Computed values

| Compound | Space group | System | Functional | Remark | Theoretical band gap [eV] | experiment |
|---|---|---|---|---|---|---|
| C15 NbCo2 | Fd-3m | +3% biaxial strain in the (001) plane | PBEsol | - | 0.00 | unstrained NbCo2 (MgCu2 type, Fd-3m): band gap = 0 eV (a metal, no gap) |
| hexagonal LiSr$_{2}$AgP$_{2}$ | P$\bar{6}$m2 | - | DSH | - | 1.29 | - |
| rhombohedral ordered Rb$_{1.5}$KLi$_{0.5}$Sb | R$\bar{3}$m | - | evGW0@r2SCAN | - | 1.67 | - |
| trigonal Sc$_{2}$CF$_{2}$ | P$\bar{3}$m1 | - | r2SCAN | - | 1.26 | - |
| orthorhombic CaAu$_{5}$Si$_{2}$ | Immm | +1% uniaxial strain along [010], other dimensions held | HSE06 | - | 0.00 | - |
| C15 TmIr$_{2}$ | - | - | r2SCAN | 4f levels left out | 0.00 | - |
| Fr2HgF6 | Fm-3m | - | r2SCAN | - | 1.24 | - |
| orthorhombic C$_{6}$H$_{9}$NO$_{3}$ | Pca2$_{1}$ | - | HSE06 | - | 6.20 | - |
| NaNCO | Cmcm | - | DD-r2SCANH+SOC | - | 8.71 | - |
| monoclinic Pb$_{2}$MgIrO$_{6}$ | P2$_{1}$/c | - | HSE06 | - | 0.52 | - |
| monoclinic C$_{13}$H$_{9}$N$_{5}$O$_{5}$Zn | C2/c | - | HSE06 | - | 4.16 | - |
| orthorhombic ordered Cd$_{0.25}$Zn$_{0.75}$Te | Amm2 | - | mTASK | - | 2.27 | - |